[DFT-r2SCAN] Sr3AlAs3 (space group Cmce): unit cell volume = 1614 Å³, number of atoms in the cell = 56, volume per atom = 28.82 Å³
[GFN1-xTB (tight binding)] Ni4GeSi3 (space group #4) (remark: doubtful: it relaxed to a cell whose proportions differ from the given one's by over 8%): volume of the unit cell = 220.9 Å³, number of formula units Z = 2, volume per atom = 13.81 Å³